Simulation summary

formula & symmetry & method & result \\
\hline
Ru$_{2}$NiAl$_{3}$ & P4/mmm & LDA & conventional cell volume 74.89 Å³; number of atoms in the cell 6 \\
Pd$_{4}$Sn$_{7}$Bi & P-43m & r²SCAN & conventional cell volume 278.4 Å³; number of atoms in the cell 12 \\
CaFe$_{4}$Sb$_{12}$ skutterudite & - & SevenNet-0 (machine-learned potential) & conventional cell volume (Z = 2) 777.1 Å³ \\
ordered Si$_{0.25}$Ge$_{0.75}$SSe & P1 & PET-OMAD-S+D3(BJ) (machine-learned potential) & conventional cell volume (12 atoms) 275.2 Å³ \\
AlBN2 & R3m & SevenNet-l3i5 (machine-learned potential) & conventional cell volume (hexagonal axes) 100.6 Å³; number of atoms in the cell 12; volume per atom 8.382 Å³ \\
LuAlCO & P3m1 & r²SCAN & conventional cell volume 50.88 Å³; number of formula units Z 1 \\
HfW$_{2}$Re & Fm-3m & r²SCAN & conventional cell volume (Z = 4) 261.4 Å³; volume per atom 16.34 Å³ \\
NiCo$_{2}$SnO$_{6}$ & C2/m & r2SCAN+U+rVV10 & conventional cell volume (Z = 2) 229.4 Å³; volume per atom 11.47 Å³ \\
alpha-ferrous sulfate & - & r2SCAN+U & conventional cell volume 279.1 Å³; number of formula units Z 4 \\
B1 zinc oxide & - & r2SCAN+U & conventional cell volume 77.68 Å³; number of atoms in the cell 8 \\
ordered Pb$_{3}$Hf$_{0.125}$Ti$_{0.875}$O$_{5}$ & P1 & r2SCANh & conventional cell volume (72 atoms) 1310 Å³ \\
Cu$_{6}$SnSb & Pmm2 & PBE+D3 & conventional cell volume 112.3 Å³; number of atoms in the cell 8 \\
ordered Sc$_{3.5}$In$_{1.5}$N & I4/mmm & r²SCAN & conventional cell volume (24 atoms) 466.3 Å³; volume per atom 19.43 Å³ \\
MoTaNb$_{2}$C$_{2}$ & P3m1 & PET-OMAD-S (machine-learned potential) & conventional cell volume 80.07 Å³; number of atoms in the cell 6 \\
CuAg2Zn & P4mm & r²SCAN & conventional cell volume 59.60 Å³; number of formula units Z 1 \\
Ba$_{2}$ZrTiO$_{6}$ & P4/mmm & rigid-ion Morse (force field) & conventional cell volume 137.7 Å³; number of formula units Z 1; volume per atom 13.77 Å³ \\
BaSr2RuSb2O6 & P3m1 & r²SCAN & conventional cell volume (12 atoms) 191.6 Å³; volume per atom 15.97 Å³ \\
LiMg$_{5}$NbO$_{8}$ & Immm & HSE & conventional cell volume 307.5 Å³; number of formula units Z 2; volume per atom 10.25 Å³ \\
Ni$_{6}$AlGe & P4/mmm & r²SCAN & conventional cell volume (8 atoms) 87.92 Å³ \\
In2Ga2SSe3 & P3m1 & PBE+D3(BJ) & conventional cell volume 208.9 Å³; number of formula units Z 1 \\
Ti3SiO8 & C2/m & SevenNet-0 (machine-learned potential) & conventional cell volume (Z = 2) 239.6 Å³; volume per atom 9.984 Å³ \\
SrNiO$_{2}$ & Cmcm & GGA-PBE & conventional cell volume (Z = 4) 228.3 Å³; volume per atom 14.27 Å³ \\
NH$_{4}$AgMg$_{2}$F$_{6}$ & I-42m & HSE & conventional cell volume 257.9 Å³; number of atoms in the cell 28; volume per atom 9.210 Å³ \\
Cd3SSeTe & Imm2 & GGA-PBEsol & conventional cell volume (12 atoms) 346.8 Å³; volume per atom 28.90 Å³ \\